Calculated properties

compound; method; remark; Schottky barrier to the conduction band [eV]; Schottky barrier to the valence band [eV]
film of Y3Ge5 on Ga2AsSb(110); r2SCAN with HSE06 band edges; "this method failed a lab check: a barrier's change between two contacts on one III–V crystal; this method failed a lab check: a barrier's change between two nitrides or other such compounds on Si or Ge"; -0.11; 0.52
ZrNi3 on AlN(10-10); r2SCAN with HSE06 band edges; this method failed its lab check; 2.89; 2.72